WNi7 (P-6m2, #187) / EAM (force field) (remark: without LO-TO splitting) / highest zone-center phonon frequency: 310 cm-1